{"compound": "NbAs(001) covered by Li(100)", "method": "r2SCAN+rVV10", "shortest nearest-neighbor distance across the interface [Å]": 2.51}
{"compound": "WSSe", "space_group": "Pnma", "system": "neutral W vacancy, 24-atom cell, from the pure elements", "method": "rVV10", "formation enthalpy [eV]": 4.4}
{"compound": "BaCaTi2N4", "space_group": "P4mm", "method": "r2SCAN", "n (E ⊥ c)": 2.828, "index of refraction for c-polarized light": 2.633}
{"compound": "B-Ta2O5", "system": "tantalum-site titanium", "method": "DD-RSH-CAM", "(2-/-) double acceptor level above the valence band [eV]": 4.27}
{"compound": "TiSi(001) on top of BaCO3(001)", "method": "r2SCAN+rVV10 with HSE06 band edges", "remark": "this method failed a lab check: a barrier's change between two metals on one substrate", "φ_Bn [eV]": 1.54, "φ_Bp [eV]": 4.72}
{"compound": "BaFePoO6", "space_group": "C2", "method": "r2SCAN+U", "m*_DOS (electrons) [m0]": 1.7, "CB effective density of states at 300 K [per cm³]": 5.6e+19, "separation between the lowest conduction band and the next one of the same spin [eV]": 1.39, "energy separation to the opposite-spin conduction band minimum [eV]": 0.21, "effective mass of holes [m0]": 5.2, "effective hole mass for density of states calculations [m0]": 4.1}
{"compound": "CuPt-ordered In2AsP", "space_group": "R3m", "system": "C on As's site", "method": "r2SCAN+rVV10 with HSE06 band edges", "acceptor ionization energy (-/0) [eV]": 0.02, "(-/0) acceptor level below the conduction band [eV]": 0.81}
{"compound": "Tl2UNpS6", "space_group": "P21/c", "method": "r2SCAN+rVV10", "mean atomic volume [Å³ per atom]": 26}
{"compound": "Cu3P2O8", "space_group": "R3", "system": "neutral phosphorus vacancy (site 1 of 2), 26-atom supercell", "method": "HSE06", "remark": "not the ground state", "theoretical HOMO-LUMO energy gap ΔE_HL [eV]": 1.914, "net spin magnetization integrated over the cell [μB]": 5, "largest on-site spin moment [μB]": 0.783}
{"compound": "TlGeI3", "space_group": "Pnma", "system": "(010) facet, 4.3 Å thick", "method": "r2SCAN", "valence band maximum below the vacuum level [eV]": 6.2}
{"compound": "Cs2OsO2Cl4", "space_group": "I4/mmm", "method": "r2SCAN+rVV10", "mean Bader effective charge Q_B of Cs [e]": 0.89, "mean Bader effective charge Q_B of Os [e]": 2.14, "mean Bader effective charge Q_B of O [e]": -0.82, "mean Bader effective charge Q_B of Cl [e]": -0.57}
{"compound": "Ni8RhSe8", "space_group": "Fm-3m", "method": "r2SCAN", "remark": "metallic, and in good metals electrons carry most of the heat", "Pugh's ratio B/G": 2.58, "longitudinal sound velocity [km s⁻¹]": 4.82, "S-wave velocity V_S [km s⁻¹]": 2.44, "average sound velocity [km s⁻¹]": 2.73, "Θ_D [K]": 316, "minimum lattice thermal conductivity [W m-1 K-1]": 0.82}
{"compound": "Ti2SiN", "space_group": "R-3m", "method": "PBEsol+DMFT", "max. long-lived d moment (PM state) [μB]": 0.145, "largest equal-time local magnetic moment of any d shell [μB]": 1.557, "quasiparticle mass renormalisation": 1.181}
{"compound": "Mg7B", "space_group": "P-3m1", "method": "r2SCAN", "enthalpy of formation [eV atom⁻¹]": 0.0}
{"compound": "HgCoNpO6", "space_group": "C2/c", "method": "r2SCAN+U", "magnetic moment [Bohr magnetons per atom]": 0.0}
{"compound": "In2Sn2Se5", "space_group": "C2/m", "method": "r2SCAN+rVV10", "CBM effective mass [m0]": 0.34}